First-principles data

| Formula | Space group | Case | Method | Result |
|---|---|---|---|---|
| Gd3Au3Bi4 intermetallic | #220 | 600 K | r²SCAN+rVV10 | cubic forces at classical thermal displacements percent of harmonic 29; four phonon percent of heat carrying phonons scattering 10; tunnelling percent of conductivity 21 |
| triclinic Mg2B2O5 | - | 300 K | r²SCAN | cubic forces at classical thermal displacements percent of harmonic 13; four phonon percent of heat carrying phonons scattering 8; tunnelling percent of conductivity 5 |
| SrMo3O14P2 | #11 | 300 K | r²SCAN+U | cubic forces at classical thermal displacements percent of harmonic 14 |
| MnMgP4O12 | #15 | 600 K | r²SCAN+U | cubic forces at classical thermal displacements percent of harmonic 18; tunnelling percent of conductivity 58 |